Computed values

| crystal | space group | theory | Poisson ratio | density [g/cm³] | hydrostatic bulk modulus [GPa] | bulk over shear modulus |
|---|---|---|---|---|---|---|
| silver zinc palladium oxide (Ag4ZnPd3O8) | C2/m, #12 | DFT (r2SCAN) | 0.41 | 7.50 | 122 | 5.35 |